Calculations on Ca$_2$NiIr$_4$Ge$_3$ (No. 115) with r2SCAN yield a convex hull distance ΔE$_{hull}$ of 37 meV/atom, an energy of cohesion of 5.49 eV atom⁻¹, an electronic DOS g(E$_F$) of 0.40 per eV per atom, an unenhanced Sommerfeld coefficient γ of 9.5 mJ/(mol K²), a theoretical density of 10.7 g/cc and a formation energy with SOC of -0.578 eV atom⁻¹.